Calculated properties

r2SCAN+rVV10 run on KZnBi in P63/mmc finished: modulus of the zinc nuclear quadrupole coupling e²Qq/h = 28.3 MHz, highest Zn NQR frequency = 8.48 MHz, electric field gradient V_zz at Bi = -35.2 ×10²¹ V/m², quadrupole asymmetry parameter for bismuth = 0.00, modulus of the bismuth nuclear quadrupole coupling e²Qq/h = 359 MHz, highest Bi NQR frequency = 59.9 MHz
DFT (r2SCAN) run on tetragonal BaMg2Ag2 in I4/mmm finished: modulus of the magnesium nuclear quadrupole coupling e²Qq/h = 0.483 MHz, highest Mg NQR frequency = 0.145 MHz, electric field gradient V_zz at Ag = -5.33 ×10²¹ V/m², quadrupole asymmetry parameter for silver = 0.00
DFT (r2SCAN) run on tetragonal La2Rh4Bi3Sb in P-4m2 finished: modulus of the antimony nuclear quadrupole coupling e²Qq/h = 159 MHz, highest Sb NQR frequency = 47.7 MHz
DFT (r2SCAN) run on monoclinic Sc2MgAg6 in C2/m finished: modulus of the magnesium nuclear quadrupole coupling e²Qq/h = 3.13 MHz, highest Mg NQR frequency = 0.930 MHz
DFT (r2SCAN) run on monoclinic CaNiSi in C2/m finished: modulus of the nickel nuclear quadrupole coupling e²Qq/h = 9.75 MHz, highest Ni NQR frequency = 4.89 MHz, electric field gradient V_zz at Si = 3.70 ×10²¹ V/m², quadrupole asymmetry parameter for silicon = 0.69
r2SCAN+U run on tetragonal MnGa2O4 in I-4 finished: modulus of the oxygen nuclear quadrupole coupling e²Qq/h = 4.72 MHz, highest O NQR frequency = 1.32 MHz
DFT (r2SCAN) run on Cs2ReClF6 in C2/m finished: modulus of the rhenium nuclear quadrupole coupling e²Qq/h = 1227 MHz, highest Re NQR frequency = 368 MHz, electric field gradient V_zz at Cl = -1.83 ×10²¹ V/m², quadrupole asymmetry parameter for chlorine = 0.43, modulus of the chlorine nuclear quadrupole coupling e²Qq/h = 3.61 MHz, highest Cl NQR frequency = 1.86 MHz
r2SCAN+rVV10 run on orthorhombic C5H11NO in Fdd2 finished: modulus of the nitrogen nuclear quadrupole coupling e²Qq/h = 4.35 MHz, highest N NQR frequency = 3.60 MHz
DFT (r2SCAN) run on tetragonal La2NiPdC in P4/mmm finished: modulus of the nickel nuclear quadrupole coupling e²Qq/h = 25.0 MHz, highest Ni NQR frequency = 12.5 MHz, electric field gradient V_zz at Pd = -0.66 ×10²¹ V/m², quadrupole asymmetry parameter for palladium = 0.00, modulus of the palladium nuclear quadrupole coupling e²Qq/h = 10.6 MHz, highest Pd NQR frequency = 3.18 MHz
DFT (r2SCAN) run on orthorhombic RbNbB2O6 in Pmn2_1 finished: modulus of the niobium nuclear quadrupole coupling e²Qq/h = 17.1 MHz, highest Nb NQR frequency = 2.74 MHz, electric field gradient V_zz at B = 2.58 ×10²¹ V/m², quadrupole asymmetry parameter for boron = 0.25, modulus of the boron nuclear quadrupole coupling e²Qq/h = 2.53 MHz, highest B NQR frequency = 1.28 MHz
DFT (r2SCAN) run on trigonal SrMnPoO6 in P312 finished: modulus of the manganese nuclear quadrupole coupling e²Qq/h = 2.73 MHz, highest Mn NQR frequency = 0.814 MHz, electric field gradient V_zz at Po = 10.9 ×10²¹ V/m², quadrupole asymmetry parameter for polonium = 0.04, electric field gradient V_zz at O = 9.76 ×10²¹ V/m², quadrupole asymmetry parameter for oxygen = 0.90
DFT (r2SCAN) run on rhombohedral NbZn3Al3 in R-3m finished: modulus of the zinc nuclear quadrupole coupling e²Qq/h = 25.5 MHz, highest Zn NQR frequency = 7.24 MHz, electric field gradient V_zz at Al = -3.77 ×10²¹ V/m², quadrupole asymmetry parameter for aluminum = 0.68, modulus of the aluminum nuclear quadrupole coupling e²Qq/h = 13.4 MHz, highest Al NQR frequency = 3.73 MHz
DFT (r2SCAN) run on La2Ni4Al5 in Fmmm finished: modulus of the nickel nuclear quadrupole coupling e²Qq/h = 4.54 MHz, highest Ni NQR frequency = 2.27 MHz
DFT (r2SCAN) run on monoclinic La2BiRhO6 in P2_1/c finished: modulus of the bismuth nuclear quadrupole coupling e²Qq/h = 66.5 MHz, highest Bi NQR frequency = 10.2 MHz, electric field gradient V_zz at Rh = 1.62 ×10²¹ V/m², quadrupole asymmetry parameter for rhodium = 0.89
r2SCAN+U run on trigonal NaMgMoF6 in P-31c finished: modulus of the magnesium nuclear quadrupole coupling e²Qq/h = 3.40 MHz, highest Mg NQR frequency = 1.02 MHz, electric field gradient V_zz at Mo = 3.17 ×10²¹ V/m², quadrupole asymmetry parameter for molybdenum = 0.00, modulus of the molybdenum nuclear quadrupole coupling e²Qq/h = 1.68 MHz, highest Mo NQR frequency = 0.505 MHz
DFT (r2SCAN) run on tetragonal TaGeSi in P4/nmm finished: modulus of the germanium nuclear quadrupole coupling e²Qq/h = 16.6 MHz, highest Ge NQR frequency = 2.77 MHz, electric field gradient V_zz at Si = -4.61 ×10²¹ V/m², quadrupole asymmetry parameter for silicon = 0.00